DFT results

crystal  symmetry  theory  result
anti-La2O3-type Mg₃Sb₂  -  vdW-DF-cx  cell volume V 130.3 Å³; number of formula units Z 1
dipotassium monofluorophosphate  Pnma  GGA-PBEsol  cell volume V (Z = 4) 453.9 Å³
SrNi₄Ga₂  I4/mcm  GGA-PBEsol  cell volume V 410.6 Å³; number of formula units Z 4; volume per atom 14.66 Å³
Pb2OSe  P4/nmm  HSE  cell volume V 200.3 Å³; number of formula units Z 2; volume per atom 25.03 Å³
HgCdTe₂  I4̄2d  r²SCAN  cell volume V 565.9 Å³; number of formula units Z 4; volume per atom 35.37 Å³
LuNi₂B₂  C2/c  r²SCAN  cell volume V (20 atoms) 231.2 Å³; volume per atom 11.56 Å³
CaMgAu₂  P4/mmm  r²SCAN  cell volume V (4 atoms) 82.11 Å³; volume per atom 20.53 Å³
K₂Cr₂VS₆  C2/m  r²SCAN  cell volume V (22 atoms) 474.5 Å³; volume per atom 21.57 Å³
SiSn  Pnnm  GGA-PBEsol  cell volume V 213.7 Å³; number of formula units Z 4
Zr2HfN  P63/mmc  PET-OMAD-S (machine-learned potential)  cell volume V 139.2 Å³; number of atoms in the cell 8
Zn₄Si  Im3̄m  HISS  cell volume V (10 atoms) 183.2 Å³
Zn₂AsBr  P3m1  DFT-LDA  cell volume V 96.09 Å³; number of atoms in the cell 4